DFT-r2SCAN gives La3PtAg2 (space group Cmmm) a hyperbolic spectral bandwidth Δ(ħω) of 0.00 eV and a mean imaginary dielectric constant ε₂ due to interband transitions at wavelengths of 800 to 2500 nm of 29. DFT-r2SCAN gives SrPd6Bi4 (space group P-6m2) a hyperbolic spectral bandwidth Δ(ħω) of 0.00 eV and a mean imaginary dielectric constant ε₂ due to interband transitions at wavelengths of 800 to 2500 nm of 42. DFT-r2SCAN predicts that BaAg3Cd2 (space group P6/mmm) has a hyperbolic spectral bandwidth Δ(ħω) of 0.00 eV and a mean imaginary dielectric constant ε₂ due to interband transitions at wavelengths of 800 to 2500 nm of 35. DFT-r2SCAN gives CaRu2Ga3 (space group Cmcm) a hyperbolic spectral bandwidth Δ(ħω) of 0.00 eV and a mean imaginary dielectric constant ε₂ due to interband transitions at wavelengths of 800 to 2500 nm of 35. DFT-r2SCAN predicts that Y3CuAg2 (space group P4/mmm) has a hyperbolic spectral bandwidth Δ(ħω) of 0.00 eV and a mean imaginary dielectric constant ε₂ due to interband transitions at wavelengths of 800 to 2500 nm of 30. DFT-r2SCAN gives Sr2MgGa4Sn3 (space group P-4m2) a hyperbolic spectral bandwidth Δ(ħω) of 0.05 eV and a mean imaginary dielectric constant ε₂ due to interband transitions at wavelengths of 800 to 2500 nm of 33. DFT-r2SCAN predicts that LaZn2Ge (space group P4/mmm) has a hyperbolic spectral bandwidth Δ(ħω) of 0.00 eV and a mean imaginary dielectric constant ε₂ due to interband transitions at wavelengths of 800 to 2500 nm of 43. DFT-r2SCAN predicts that LaMgPt2Al (space group I-4m2) has a hyperbolic spectral bandwidth Δ(ħω) of 0.00 eV and a mean imaginary dielectric constant ε₂ due to interband transitions at wavelengths of 800 to 2500 nm of 44. DFT-r2SCAN gives TmOs2Si2 (space group I4/mmm) a hyperbolic spectral bandwidth Δ(ħω) of 0.00 eV and a mean imaginary dielectric constant ε₂ due to interband transitions at wavelengths of 800 to 2500 nm of 26. DFT-r2SCAN gives Y6SnSe2S3 (space group C2/m) a hyperbolic spectral bandwidth Δ(ħω) of 0.00 eV and a mean imaginary dielectric constant ε₂ due to interband transitions at wavelengths of 800 to 2500 nm of 25. DFT-r2SCAN gives Ca3Pd (space group Pnma) a hyperbolic spectral bandwidth Δ(ħω) of 0.00 eV and a mean imaginary dielectric constant ε₂ due to interband transitions at wavelengths of 800 to 2500 nm of 33. DFT-r2SCAN predicts that LaPt2GaSi (space group P4/nmm) has a hyperbolic spectral bandwidth Δ(ħω) of 0.00 eV and a mean imaginary dielectric constant ε₂ due to interband transitions at wavelengths of 800 to 2500 nm of 36. DFT-r2SCAN gives SrIr2Ga3 (space group Cmcm) a hyperbolic spectral bandwidth Δ(ħω) of 0.00 eV and a mean imaginary dielectric constant ε₂ due to interband transitions at wavelengths of 800 to 2500 nm of 41. DFT-r2SCAN gives Sc5Mg2Rh2Ag (space group P4/mbm) a hyperbolic spectral bandwidth Δ(ħω) of 0.00 eV and a mean imaginary dielectric constant ε₂ due to interband transitions at wavelengths of 800 to 2500 nm of 38. DFT-r2SCAN predicts that BaCu2Zn5 (space group Immm) has a hyperbolic spectral bandwidth Δ(ħω) of 0.00 eV and a mean imaginary dielectric constant ε₂ due to interband transitions at wavelengths of 800 to 2500 nm of 49. DFT-r2SCAN predicts that Ti3Rh2Ga3 (space group P-62m) has a hyperbolic spectral bandwidth Δ(ħω) of 0.00 eV and a mean imaginary dielectric constant ε₂ due to interband transitions at wavelengths of 800 to 2500 nm of 55.